| Compound | Space group | Case | Method | Result | measured |
|---|---|---|---|---|---|
| C49-titanium disilicide | - | (110) surface plane, top layer Ti, then Si | r²SCAN | work function φ 3.38 eV | TiSi2 (Fddd): work function 3.95 eV |
| Ba$_2$TmInSe$_5$ | Cmc2$_1$ | 600 K | r2SCAN+rVV10 | lattice thermal conductivity κ$_L$ in the a direction 1.5 W/m-K; κ$_{ph}$ ∥ b 0.55 W/m-K; κ$_L$,c 0.72 W/m-K | - |